When Si on Hf's site next to Y on Hf's site in monoclinic HfO2 in P21/c is calculated with HSE (remark: some electrons of Si_Hf–Y_Hf(-2) may be the host's own; some electrons of Si_Hf–Y_Hf(-3) may be the host's own), the trap level Et − Ev (3−/2−) is 5.23 eV and the trap depth Ec − Et (3−/2−) is 0.46 eV.

We ran HSE on InGa4As3NSb in Cm, no. 8 (remark: doubtful: it includes the strain energy of another functional's geometry) and found that its formation energy per atom is -0.26 eV atom⁻¹.

We ran HSE on ZnGa3ON3 in P1 and found that its calculated band gap is 1.52 eV.

When LaNiO2 (lanthanum nickel oxide) in P4/mmm, no. 123 is calculated with HSE, the K0 is 156 GPa.